DFT results

Q: What does HSE06 give for AgCl3 (silver chloride) (space group R-3m, no. 166)?
A: The unit cell volume (hexagonal axes, Z = 3) is 334.4 Å³ and the volume per atom is 27.86 Å³.

Task: estimate the r2SCAN result for Rb2BaCd2S4 (space group C2/m).
Answer: unit cell volume (Z = 2) 557.6 Å³

Q: What does r2SCAN give for Y2MgNiO6 (yttrium magnesium nickel oxide) (space group P21/c, no. 14)?
A: The cell volume (20 atoms) is 213.0 Å³.

Q: What does r2SCAN give for BaZrO3 (barium zirconium oxide) (space group P63/mmc, no. 194)?
A: The cell volume (Z = 6) is 463.7 Å³ and the volume per atom is 15.46 Å³.

Task: estimate the r2SCAN result for FGa3HO6Sc2 (space group P2/m, no. 10).
Answer: volume of the conventional unit cell (Z = 2) 386.6 Å³

Task: estimate the r2SCAN result for ordered Mg1.5Zn1.5Ga (space group Cmcm, no. 63).
Answer: volume of the unit cell (32 atoms) 570.3 Å³ and volume per atom 17.82 Å³

Q: What does SevenNet-l3i5 (machine-learned potential) give for Pd8Ag intermetallic (space group I4/mmm, no. 139)?
A: The cell volume is 283.5 Å³, the number of formula units Z is 2 and the volume per atom is 15.75 Å³.

Q: What does MACE-MPA-0 (machine-learned potential) give for LiSbSe2 (space group I41/amd, no. 141)?
A: The unit cell volume (Z = 4) is 372.7 Å³.

Task: estimate the rev-vdW-DF2 result for Re2SeTe3 (space group P3m1).
Answer: cell volume 146.9 Å³ and number of formula units Z 1

Task: estimate the r2SCAN result for Au18Ba5La6Mg16Sr2Te13 (space group P4/mmm, no. 123).
Answer: volume of the unit cell 1593 Å³, number of atoms in the cell 60 and volume per atom 26.55 Å³

Task: estimate the HSEsol result for wurtzite AlAs (space group P63mc, no. 186).
Answer: volume of the unit cell (Z = 2) 90.20 Å³

Task: estimate the LDA result for Ti4H5 (titanium hydride) (space group P-42m, no. 111).
Answer: volume of the conventional unit cell 77.44 Å³ and number of atoms in the cell 9

Task: estimate the MACE-MPA-0+D3(BJ) (machine-learned potential) result for Cu2O2SSeY2 (space group Imma, no. 74).
Answer: unit cell volume 494.1 Å³ and number of formula units Z 4

Q: What does r²SCAN+rVV10 give for Na3Tm2BiTe6 (sodium thulium bismuth telluride) (space group C2/m, no. 12)?
A: The unit-cell volume is 744.0 Å³ and the number of formula units Z is 2.

Q: What does r2SCAN give for In7SnO12 (indium tin oxide) (space group R-3, no. 148)?
A: The unit-cell volume (hexagonal axes) is 801.0 Å³, the number of atoms in the cell is 60 and the volume per atom is 13.35 Å³.

Task: estimate the r2SCAN result for PtAl4Ge (platinum aluminum germanide) (space group P4/mmm, no. 123).
Answer: volume of the conventional unit cell 106.8 Å³ and number of atoms in the cell 6

Q: What does rigid-ion Morse (force field) give for GeO4Ti (space group P-3m1, no. 164)?
A: The cell volume (Z = 4) is 528.0 Å³.

Task: estimate the r²SCAN+rVV10 result for Ca4Y2Th2Te11 (space group P-3m1).
Answer: volume of the unit cell 669.2 Å³ and number of atoms in the cell 19

Q: What does r2SCAN give for MnO4Se5Th4 (space group I4/mmm, no. 139)?
A: The unit cell volume (Z = 2) is 555.8 Å³ and the volume per atom is 19.85 Å³.

Task: estimate the SevenNet-0 (machine-learned potential) result for NiCo2PtAl2 intermetallic (space group P-4m2, no. 115) (remark: doubtful: it relaxed to a cell whose proportions differ from the given one's by over 8%).
Answer: volume of the unit cell 186.9 Å³ and number of atoms in the cell 12

Q: What does PBEsol give for Ta4AlC3 (tantalum aluminum carbide) (space group P63/mmc, no. 194)?
A: The unit-cell volume (16 atoms) is 201.8 Å³.

Q: What does optB88-vdW give for SrPbTi2O6 (strontium lead titanium oxide) (space group P4/mmm, no. 123)?
A: The unit cell volume is 123.2 Å³ and the number of atoms in the cell is 10.

Q: What does r2SCAN give for ZnSnP2 (zinc tin phosphide) (space group P-4m2, no. 115)?
A: The cell volume V is 90.20 Å³ and the number of formula units Z is 1.

Q: What does MACE-MPA-0 (machine-learned potential) give for IrF4 (iridium fluoride) (space group Fdd2, no. 43) (remark: doubtful: it relaxed to a cell whose proportions differ from the given one's by over 8%)?
A: The volume of the unit cell (Z = 8) is 569.6 Å³.